Simulation summary

Y2V2O7 [C2/m]
functional: DFT-HSE06
remark: another spin order may be lower
magnetic moment per formula unit: 2.00 μB